DFT results

Within LAK, KLaTe2 (R-3m) is found to have a unit cell volume (hexagonal axes) of 485.4 Å³, a number of formula units Z of 3 and a volume per atom of 40.45 Å³.
Fe5Rh2Pt5 (C2/m) was studied in r2SCAN, where its volume of the unit cell equals 336.7 Å³ and its number of formula units Z equals 2.
Within r2SCAN, Ti5Cu (P-62m) is found to have a unit cell volume of 97.56 Å³ and a number of formula units Z of 1.
Within GFN1-xTB (tight binding), InGa4BP6 (Cm) is found to have a unit cell volume (24 atoms) of 508.4 Å³ and a volume per atom of 21.18 Å³.
Within r2SCAN, PbGaO(BO3) (Pnma) is found to have a unit cell volume (28 atoms) of 344.1 Å³.
Within MACE-MPA-0+D3(BJ) (machine-learned potential), SnSiO4 (Pc) is found to have a unit-cell volume of 206.4 Å³ and a number of formula units Z of 2.
Pb3Zn2S4Se (R3m) was studied in MACE-MPA-0 (machine-learned potential), where its conventional cell volume (hexagonal axes) equals 777.2 Å³, its number of formula units Z equals 3 and its volume per atom equals 25.91 Å³.
Within r2SCAN+D3(BJ)-ATM, YAl3O6 (R-3) is found to have a volume of the conventional unit cell (hexagonal axes) of 312.4 Å³ and a number of formula units Z of 3.
Within HSE06, corundum-type In2O3 (R-3c) is found to have a unit cell volume (hexagonal axes) of 380.4 Å³, a number of atoms in the cell of 30 and a volume per atom of 12.68 Å³.
BaPt2GeBi (P21/m) was studied in r2SCAN, where its unit cell volume (10 atoms) equals 235.0 Å³.
Within PBEsol, H3GaNF3 (Aem2) is found to have a unit cell volume of 287.3 Å³ and a number of formula units Z of 4.
Within PBE, Cs3Bi2Br9 (P-3m1) is found to have a conventional cell volume (14 atoms) of 589.4 Å³.
Within r2SCAN, AgMg2InSe4 (Cm) is found to have a conventional cell volume of 433.0 Å³ and a number of atoms in the cell of 16.
Within HSE06, La2GaAl2Ge (P-6m2) is found to have a cell volume (Z = 1) of 143.7 Å³.
potassium trifluoroberyllate (KBeF3) (P212121) was studied in PBE, where its unit-cell volume (20 atoms) equals 314.4 Å³.
CaCoRh2O5 (Cmcm) was studied in r2SCAN+U, where its cell volume equals 387.7 Å³ and its number of formula units Z equals 4.
Within PET-OMat-S (machine-learned potential), Ta4WV (P4/mmm) is found to have a unit cell volume (Z = 1) of 102.7 Å³ and a volume per atom of 17.12 Å³.
Within SevenNet-0 (machine-learned potential), Mn3Sn (P63/mmc) is found to have a conventional cell volume (8 atoms) of 113.2 Å³.
InAlPAs (Pmm2) was studied in MACE-MPA-0 (machine-learned potential), where its unit cell volume equals 99.04 Å³, its number of formula units Z equals 1 and its volume per atom equals 24.76 Å³.
Within r2SCAN, BaMg3Ag2 (P6/mmm) is found to have a cell volume (6 atoms) of 152.8 Å³.
Cd2AgSn (F-43m) was studied in r2SCAN, where its conventional cell volume (Z = 4) equals 356.4 Å³ and its volume per atom equals 22.27 Å³.
GdMg3Ag4 (Im-3m) was studied in r2SCAN, where its cell volume (16 atoms) equals 323.8 Å³ and its volume per atom equals 20.24 Å³.
Within PET-OMat-S (machine-learned potential), ScSiGe (Cmcm) is found to have a unit cell volume of 214.1 Å³ and a number of atoms in the cell of 12.
Within r2SCAN+U, Bi2ZnCrO6 (P1) is found to have a unit cell volume of 127.4 Å³ and a number of atoms in the cell of 10.
WIr3 (Pm-3m) was studied in PBE, where its unit cell volume equals 59.04 Å³ and its number of formula units Z equals 1.
Within r2SCAN, HfSnS4 (Cmmm) is found to have a unit-cell volume (Z = 2) of 274.0 Å³.
Within r2SCAN, Sr4Ca6(O2)(PO4)6 (P-1) is found to have a conventional cell volume of 545.2 Å³ and a number of atoms in the cell of 42.
Within r2SCAN, Ag2CuSbS4 (I-4) is found to have a volume of the unit cell of 358.9 Å³ and a number of atoms in the cell of 16.
Within MACE-MPA-0 (machine-learned potential), V2Cu3Pd3 (Fmmm) is found to have a conventional cell volume of 445.0 Å³ and a number of atoms in the cell of 32.
MgZnSe2 (P3m1) was studied in PET-MAD-S 1.6 (machine-learned potential), where its unit cell volume equals 98.17 Å³ and its number of formula units Z equals 1.
Within r2SCAN, Hf4Ru7As6 (Im-3m) is found to have a unit cell volume (Z = 2) of 532.1 Å³.
Within r2SCANh, Ga15AlN16 (P3m1) is found to have a unit cell volume (32 atoms) of 359.4 Å³ and a volume per atom of 11.23 Å³.